Simulation summary

amorphous Hf80Sr11Si9 oxynitride with 17% N | r²SCAN (remark: a learned potential made the glass) | static dielectric constant 17.043